Calculated properties

C₁₂H₁₁IN₂O [P-1] by r2SCAN+rVV10 → electric field gradient V_zz at O -14.0 ×10²¹ V/m², (V_xx − V_yy)/V_zz at the O site 0.43, abs(C_Q) for O 8.64 MHz, frequency of the uppermost O NQR line 2.51 MHz, electric field gradient V_zz at I 107 ×10²¹ V/m², (V_xx − V_yy)/V_zz at the I site 0.06
Zr₄VGa₃ [I4/mcm] by r²SCAN → electric field gradient V_zz at Zr -3.19 ×10²¹ V/m², (V_xx − V_yy)/V_zz at the Zr site 0.95, abs(C_Q) for Zr 13.6 MHz, frequency of the uppermost Zr NQR line 3.62 MHz, electric field gradient V_zz at V -4.25 ×10²¹ V/m², (V_xx − V_yy)/V_zz at the V site 0.09
Ni₂Pt₃Cu₄ [C2/m] by r²SCAN → electric field gradient V_zz at Ni -1.97 ×10²¹ V/m², abs(C_Q) for Ni 7.72 MHz, frequency of the uppermost Ni NQR line 3.87 MHz
FrZnAmSe₃ [Cmcm] by r2SCAN+rVV10 → electric field gradient V_zz at Fr 13.0 ×10²¹ V/m², (V_xx − V_yy)/V_zz at the Fr site 0.70, electric field gradient V_zz at Zn -3.71 ×10²¹ V/m², (V_xx − V_yy)/V_zz at the Zn site 0.04, abs(C_Q) for Zn 10.9 MHz, frequency of the uppermost Zn NQR line 3.28 MHz
Y₂Cu₆Al [P-3m1] by r²SCAN → electric field gradient V_zz at Y -0.65 ×10²¹ V/m², (V_xx − V_yy)/V_zz at the Y site 0.00, electric field gradient V_zz at Cu 1.78 ×10²¹ V/m², (V_xx − V_yy)/V_zz at the Cu site 0.58, abs(C_Q) for Cu 9.47 MHz, frequency of the uppermost Cu NQR line 4.99 MHz
Ti₄InBiN₂ [P-6m2] by r²SCAN → electric field gradient V_zz at In -27.2 ×10²¹ V/m², (V_xx − V_yy)/V_zz at the In site 0.00, abs(C_Q) for In 509 MHz, frequency of the uppermost In NQR line 84.8 MHz, electric field gradient V_zz at Bi -52.4 ×10²¹ V/m², (V_xx − V_yy)/V_zz at the Bi site 0.00
pyrite-type ZnS₂ by r²SCAN → electric field gradient V_zz at Zn 0.41 ×10²¹ V/m², (V_xx − V_yy)/V_zz at the Zn site 0.00, abs(C_Q) for Zn 1.22 MHz, frequency of the uppermost Zn NQR line 0.367 MHz, electric field gradient V_zz at S 23.3 ×10²¹ V/m², (V_xx − V_yy)/V_zz at the S site 0.00
CePtCl6 [C2/m] by r2SCAN+rVV10 → electric field gradient V_zz at Ce -17.0 ×10²¹ V/m², (V_xx − V_yy)/V_zz at the Ce site 0.93